DFT results

Compound & Space group & Theory & Result \\
\hline
Dy$_2$Ni$_{12}$P$_7$ & No. 174 & r2SCAN meta-GGA & closest Ni–P contact distance 2.13 Å; closest Dy–P contact distance 2.85 Å \\
La3Ni3Zn & Cmcm & r2SCAN meta-GGA & elastic stiffness C11 99.2 GPa; elastic stiffness C12 61.9 GPa; elastic stiffness C13 60.0 GPa; elastic stiffness C22 85.5 GPa; elastic stiffness C23 64.0 GPa; elastic stiffness C33 78.2 GPa \\